Computed values

Compound & Symmetry & System & Theory & Lowest zone-center optical phonon frequency (negative if imaginary) [cm^-1] \\
\hline
Zn3CdAl2P2N8 & P1 & - & PET-MAD-S 1.6 (machine-learned potential) & 109.4 \\
monoclinic AgAuO$_4$Sr$_2$ & C2/m & biaxially strained by -0.5% in the (100) plane & HSE06 & 61.33 \\